With r²SCAN, we obtain for Ti3NbAl3 [P63/m] a unscreened plasma energy of free electrons of 1.99 eV, a least unscreened plasma energy over polarisations of 1.87 eV, a lowest plasmon of 16.93 eV, a sunlight absorbed by an opaque piece of 43 %, a daylight through a 10 nm film of 20 % and a width of hyperbolic range of 0.00 eV. With r²SCAN, we obtain for Cu6GeWS8 [P63mc] an electrons per atom (filled shells, Cu 3d) of 9.7, a band centre from the valence band top (filled shells, Cu 3d) of -2.31 eV, an electrons per atom (filled shells, Ge 4s) of 1.3, a band centre from the valence band top (filled shells, Ge 4s) of -10.53 eV, an electrons per atom (filled shells, Ge 4p) of 2.1 and an electrons per atom (filled shells, W 5d) of 4.9. With r²SCAN, we obtain for triclinic ZnGa2SeS3 [P1, #1] (remark: signs depend on the cell's orientation) a second-harmonic coefficient (d14) of -19.8 pm/V, a second-harmonic coefficient (d13) of -2.60 pm/V, a second-harmonic coefficient (d11) of -2.27 pm/V, a second-harmonic coefficient (d31) of 1.48 pm/V, a second-harmonic coefficient (d32) of -1.10 pm/V and a second-harmonic coefficient (d23) of 0.83 pm/V. With HSE06, we obtain for tetragonal LaSnO [P4/nmm, #129] a calculated band gap with spin-orbit coupling of 0.00 eV. With HISS, we obtain for the (10-10) surface of TaCrN [P31m] (8.7 Å film) a magnetic moment of 0.9 μB per atom. Calculations on alpha-Ti2Se with r²SCAN yield a magnetic moment of 0.0 μB per atom. With r²SCAN, we obtain for orthorhombic CaCd2In [Cmcm, #63] a plasma frequency of 4.29 eV, a rms Fermi velocity of 7.38 ×10⁵ m/s, a resistivity times mean free path of 20.9 ×10⁻¹⁶ Ω m², a lowest plasma frequency of 3.55 eV, a highest plasma frequency of 5.10 eV and a resistivity times mean free path along best axis of 15.5 ×10⁻¹⁶ Ω m². With r2SCAN+U, we obtain for monoclinic Tl2Pb2NpO6 [C2/m, #12] an other spins edge below the valence band top of 0.03 eV and an other spins edge above the conduction band bottom of 0.26 eV.